Calculations on Al3BAs3Sb (P3m1) with r2SCAN meta-GGA (remark: doubtful: differences from other cells or methods may come from unequal k-meshes, smearings or other settings; without LO-TO splitting) yield a highest phonon wavenumber at q = 0 (without LO–TO splitting) of 558 1/cm.